Calculated properties

r2SCAN + spin-orbit coupling predicts that monoclinic rubidium chromium tin oxide RbCrSnO4 (Pm, #6) has an orbital magnetic moment of chromium with spins along the b axis of -0.024 μB.